DFT results

Compound; Space group; Case; Method; Cubic anharmonic force as a percentage of the harmonic force at classical thermal displacements; 100 × τ_4ph⁻¹/τ_total⁻¹ for heat-carrying modes; Percentage of κ_lat carried by phonon coherences
monoclinic BiTeSe; C2/m; T = 600 K; r2SCAN+rVV10; 28; 17; 11